Simulation summary

According to r2SCAN+SOC, electrons in ZnO (space group P63mc) has a Seebeck coefficient at 900 K (doping 1e+18 per cm³) of -431 μV/K, a Seebeck coefficient at 900 K (doping 1e+19 per cm³) of -241 μV/K and a Seebeck coefficient at 900 K (doping 1e+20 per cm³) of -92 μV/K. According to r2SCAN meta-GGA, ordered TiGe0.25Si0.75 (space group P21/m, no. 11) has a colour CIELAB (L*) of 75, a colour CIELAB (a*) of 1, a colour CIELAB (b*) of 5 and a colour CIELAB (C*) of 5. At the r2SCAN+rVV10 shifted to the HSE06 gap level, NaLa6OsI12 (sodium lanthanum osmium iodide) (space group R-3, no. 148) shows a refractive index at long wavelengths of 2.40, an electronic permittivity of 5.76, a refractive index at 589 nm of 2.46, a birefringence at long wavelengths of 0.059, a birefringence at 589 nm of 0.124 and an onset of direct absorption at 1 per μm of 1.15 eV. According to r2SCAN meta-GGA, ordered PbS0.25Te0.75 (space group C2/m, no. 12) has a density of 7.914 g/cm³, a mean distance to the nearest neighbour of 3.124 Å, a lattice constant a of 14.99 Å, a lattice constant b of 4.522 Å, a lattice constant c of 7.815 Å and a β of the conventional cell of 99.94 °. At the r2SCAN+rVV10 level, KNdGeS4 (space group P21, no. 4) shows a shear modulus of 16.0 GPa, a Young's modulus of 40.1 GPa, a Poisson ratio of 0.25, a density of 3.54 g/cm³, a hydrostatic bulk modulus of 26.0 GPa and a universal anisotropy index of 0.82. According to r2SCAN+SOC, Ti2Ni2InSb (space group I-42d) (remark: The undoped crystal's own electrons and holes change the coefficient by 10 μV/K or more up to 10¹⁹ per cm³ at 600 K and up to 10²⁰ at 900 K, and the second set's often at heavier doping and lower temperature too. Those values, of which some even have their sign reversed, hang on the gap, and on giving electrons and holes the same relaxation time. HSE06 gives these bands a gap of 0.60 eV) has a undoped conductivity over relaxation time (300 K) of 0.00023 ×10¹⁸ per Ω m s, a undoped conductivity over relaxation time (600 K) of 0.11 ×10¹⁸ per Ω m s and a undoped conductivity over relaxation time (900 K) of 1.0 ×10¹⁸ per Ω m s. At the r2SCAN+U+rVV10 shifted to the HSE06 gap level, KTiBr4 (space group P-1) shows an onset of direct absorption at 1 per μm of 3.63 eV, a calculated onset above band gap of 0.77 eV, an onset of direct absorption at 10 per μm of 3.74 eV, a direct absorption at 589 nm of 0.00 per μm and an efficiency of an ideal solar cell 0.5 μm thick by direct absorption of 2.6 %. According to r2SCAN+rVV10, Y6As2PTe3 (space group C2/m, no. 12) has an interband ε2 (0.5 eV) of 17, an interband ε2 (0.75 eV) of 6.2, an interband ε2 (1 eV) of 2.8, an interband ε2 (1.25 eV) of 1.8, an interband ε2 (1.5 eV) of 6.6 and an interband ε2 (2 eV) of 4.5.